Q: What does HSE06 with spin–orbit coupling give for free holes in LuCuO2 (space group R-3m, #166)?
A: The absolute Seebeck coefficient S(T = 900 K) at doping level N = 1e+18 cm⁻³ is 874 μV K⁻¹, the absolute Seebeck coefficient S(T = 900 K) at doping level N = 1e+19 cm⁻³ is 676 μV K⁻¹, the absolute Seebeck coefficient S(T = 900 K) at doping level N = 1e+20 cm⁻³ is 477 μV K⁻¹ and the absolute Seebeck coefficient S(T = 900 K) at doping level N = 1e+21 cm⁻³ is 278 μV K⁻¹.

Q: What does r²SCAN give for zinc blende LaN?
A: The electron band mass is 0.42 m₀.

Q: What does r2SCAN+U give for Bi2Cu5B4O14 (space group P-1)?
A: The absolute difference between majority- and minority-spin VBM energies is 0.02 eV and the spin splitting between the conduction band edges is 0.10 eV.

Q: What does r2SCAN+rVV10 give for the (111) facet of Pb2PdBr6 (space group P21/c, #14) (Br-terminated, with Br and Br beneath)?
A: The outward displacement of the outermost Br atoms relative to the slab centre is 0.00 Å.

Q: What does r²SCAN give for BaNiPdGe2 (space group I-4m2)?
A: The NN Ni–Ge separation is 2.43 Å, the NN Pd–Ge separation is 2.43 Å and the NN Ba–Ge separation is 3.53 Å.

Task: estimate the r2SCAN0 result for CrP2 (space group P63/mmc, #194).
Answer: calculated band gap 1.49 eV

Task: estimate the r²SCAN result for YPdZn (space group Pnma, #62).
Answer: worst-axis resistivity scaling figure of merit ρ_0 × λ 42.3 ×10⁻¹⁶ Ω m²

Q: What does r2SCAN+rVV10 give for Bi4Te5S (space group Cm)?
A: The bulk-to-shear modulus ratio is 1.61, the longitudinal elastic wave velocity (v_l) is 2.68 km s⁻¹, the sound velocity v_T (shear mode) is 1.56 km s⁻¹, the Debye velocity is 1.73 km s⁻¹, the Debye temperature is 160 K and the minimum lattice thermal conductivity is 0.31 W/mK.

Q: What does r2SCAN+rVV10 give for Bi-IV?
A: The mean Bader basin volume V_Bader of Bi is 31.7 Å³.

Q: What does HSE06 with spin–orbit coupling give for stannite Cu2ZnGeTe4?
A: The undoped electrical conductivity over relaxation time along the a axis at 300 K is 0.022 ×10¹⁸ per Ω m s, the undoped electrical conductivity over relaxation time along the a axis at 600 K is 0.48 ×10¹⁸ per Ω m s, the undoped electrical conductivity over relaxation time along the a axis at 900 K is 1.7 ×10¹⁸ per Ω m s, the σ_c/τ (undoped, 300 K) is 0.021 ×10¹⁸ per Ω m s, the σ_c/τ (undoped, 600 K) is 0.44 ×10¹⁸ per Ω m s and the σ_c/τ (undoped, 900 K) is 1.5 ×10¹⁸ per Ω m s.

Task: estimate the PET-OMat-S (machine-learned potential) result for La3AlC (space group Pm-3m).
Answer: lowest zone-center optical phonon frequency (negative if imaginary) -135.2 cm⁻¹

Task: estimate the PBEsol result for Cd3HgS2Se2 (space group R3m, #160) ((10-10) in-plane biaxial strain of +3%).
Answer: E(ε) − E(0) 10.94 meV per atom and average in-plane stress (σ_xx + σ_yy)/2 (tensile > 0) 2.183 GPa

Task: estimate the HSE06 result for the v_O-v_Ga associate in beta-Ga2O3 (remark: v_Ga–v_O can rearrange into a lower defect; the host may rearrange around v_Ga(-2); v_Ga can rearrange into a lower defect).
Answer: pairing energy (positive means attraction) for E_F at midgap 3.50 eV

Task: estimate the r²SCAN result for La2TiPd3Sb4 (space group P-4m2, #115).
Answer: calculated band gap 0.00 eV

Q: What does GFN1-xTB (tight binding) give for Mo3Se3S2Te (space group Cm, #8) (remark: doubtful: it relaxed to a cell whose proportions differ from the given one's by over 8%)?
A: The bulk modulus B is 60 GPa.

Task: estimate the HSE06 result for K2PbSnAs2 (space group P3m1).
Answer: calculated band gap 0.63 eV

Q: What does r²SCAN give for MnPd9Pt2 (space group P4/mmm, #123)?
A: The worst-axis resistivity scaling figure of merit ρ_0 × λ is 13.0 ×10⁻¹⁶ Ω m² and the transport spin polarisation is 37 %.

Q: What does r2SCAN+U give for Sr2FeRhO6 (space group R-3, #148) (300 K)?
A: The median mean free path of heat carriers is 2.6 nm, the median velocity of the phonons responsible for heat conduction is 2.4 km s⁻¹ and the median phonon lifetime (heat-carrying modes) is 1.1 ps.

Task: estimate the PET-OMat-S+D3(BJ) (machine-learned potential) result for the (11-20) facet of MgCdZn3Te5 (space group R3m, #160) (film thickness 6.6 Å).
Answer: E_surf 0.43 J m⁻²

Q: What does r²SCAN give for ZrPO4 (space group Cm, #8)?
A: The single-crystal elastic constant C11 is 174 GPa, the single-crystal elastic constant C12 is 37.7 GPa, the single-crystal elastic constant C13 is 43.5 GPa, the single-crystal elastic constant C22 is 278 GPa, the single-crystal elastic constant C23 is 53.7 GPa and the single-crystal elastic constant C33 is 140 GPa.

Task: estimate the PBEsol result for the (11-22) facet of V9InSn2 (space group P-3c1, #165).
Answer: work function φ 4.11 eV

Task: estimate the HSE06 with spin–orbit coupling result for n-type conduction in KNaThF6 (space group P-3, #147).
Answer: absolute Seebeck coefficient S(T = 900 K) at doping level N = 1e+18 cm⁻³ -763 μV K⁻¹, absolute Seebeck coefficient S(T = 900 K) at doping level N = 1e+19 cm⁻³ -565 μV K⁻¹, absolute Seebeck coefficient S(T = 900 K) at doping level N = 1e+20 cm⁻³ -368 μV K⁻¹ and absolute Seebeck coefficient S(T = 900 K) at doping level N = 1e+21 cm⁻³ -182 μV K⁻¹

Q: What does r2SCAN with HSE06 band edges give for interstitial Pd in beta-Si3N4 (space group P63/m)?
A: The double donor level (2+/1+) above E_v is 0.67 eV, the double donor level (2+/1+) below E_c is 5.10 eV, the donor level (1+/0) above E_v is 2.07 eV, the donor level (1+/0) below E_c is 3.70 eV, the acceptor level (0/1−) above E_v is 4.93 eV and the acceptor level (0/1−) below E_c is 0.83 eV.

Q: What does DD-r2SCANH with spin-orbit coupling give for SbS2 (space group C2/m, #12)?
A: The calculated band gap is 1.72 eV.

Task: estimate the r2SCAN with spin–orbit coupling result for Fe2Rh (space group P-3m1).
Answer: magnetocrystalline anisotropy energy per unit volume -0.15 MJ/m³, magnetocrystalline energy -0.018 meV per magnetic atom and μ₀M_spin 2.11 T

Task: estimate the HSE06 with spin–orbit coupling result for Zr2Pd2InBi (space group I-42d, #122).
Answer: thermoelectric power of the undoped crystal at 300 K with density-of-states scattering -488 μV K⁻¹, thermoelectric power of the undoped crystal at 600 K with density-of-states scattering -292 μV K⁻¹ and thermoelectric power of the undoped crystal at 900 K with density-of-states scattering -234 μV K⁻¹

Task: estimate the LDA result for 4H-SnS2.
Answer: volume per atom 21.9 Å^3/atom

Task: estimate the HSE06 result for a Si_Hf center in melt-quenched amorphous HfSiO4 (remark: this method missed its lab check; a learned potential made the glass; only 2 of 6 sites gave a value).
Answer: 1σ site-to-site variation in the vertical trap level above E_V, charge state change +1 to 0 0.37 eV and 1σ site-to-site variation in the vertical trap level above E_V, charge state change -1 to 0 1.02 eV

Task: estimate the HSE06 with spin–orbit coupling result for free holes in Ba3Mg2Cu2Sb4 (space group P-3m1, #164).
Answer: absolute Seebeck coefficient S(T = 900 K) at doping level N = 1e+18 cm⁻³ 161 μV K⁻¹, absolute Seebeck coefficient S(T = 900 K) at doping level N = 1e+19 cm⁻³ 244 μV K⁻¹ and absolute Seebeck coefficient S(T = 900 K) at doping level N = 1e+20 cm⁻³ 122 μV K⁻¹

Task: estimate the r²SCAN result for the Mössbauer hyperfine parameters of 155Gd in Cs3Gd(PO4)2 (space group P21, #4).
Answer: site-averaged isomer shift δ_IS (rel. to SmPd3 source) 0.54 mm/s

Q: What does r²SCAN give for ZrVGe (space group P4/nmm, #129)?
A: The average interband dielectric loss factor ε″ over the 800–2500 nm band is 31.

Q: What does r²SCAN give for La4RhAg3 (space group P4/mmm, #123)?
A: The volume-normalised absorption cross-section of a small spherical particle in water over 400–700 nm is 21 μm²/μm³ and the volume-normalised absorption cross-section of a small spherical particle in water over 700–1350 nm is 8.5 μm²/μm³.